Computed values

1. Ca1 Cu4 Ge4 Hf1 Y1 in Imm2: r²SCAN average energy of a set of vacancies 1.39 eV
2. PtAg3 in I4/mmm: r²SCAN average energy of a set of vacancies 1.03 eV
3. Mo1 Ru3 in P63/mmc: r²SCAN average energy of a set of vacancies 2.84 eV
4. Fe4CoSi in P4/mmm: r²SCAN average energy of a set of vacancies 1.28 eV
5. Fe5 Ga1 in C2/m: r²SCAN average energy of a set of vacancies 1.55 eV